{"compound": "ScPtSi2", "space_group": "Pnma", "method": "r2SCAN meta-GGA", "magnetic moment [μB/atom]": 0.00}
{"compound": "ZnRhSr(100) slab", "space_group": "P4/nmm", "system": "9.0 Å film", "method": "AM05", "work function [eV]": 2.24}
{"compound": "Co76P24 glass", "method": "r2SCAN meta-GGA", "remark": "a learned potential made the glass", "density [g/cm³]": 7.982, "mean coordination": 11.83, "mean bond length [Å]": 2.474, "formation energy [eV/atom]": -0.152}
{"compound": "Ir2CoAl4", "space_group": "R-3m", "method": "r2SCAN meta-GGA", "formation energy [eV/atom]": -0.79}